DFT results

formula	space group	experimental value	functional	remark	E_form [eV per atom]
Y2Si3	Imm2	-	DFT-HSE06	-	-0.68
DyZn2	Imma	-	DFT-r2SCAN	-	-0.46
RhSi2V5	P-4m2	-	DFT-HSE06	doubtful: it includes the strain energy of another functional's geometry	-0.69
N2OSr4	P2/m	-	DFT-r2SCAN	-	-1.33
CaCs2O2	P-3m1	-	WC	-	-1.77
ottemannite tin sesquisulfide	Pnma	formation enthalpy -63 kcal/mol, or -0.546 eV/atom (298 K)	DFT-PBEsol	-	-0.44
AgRhW2	P4/mmm	-	RPA@r2SCAN	-	0.41
Y2CuAgSe4	Cm	-	r2SCAN+D3(BJ)-ATM	doubtful: it includes the strain energy of another functional's geometry	-1.41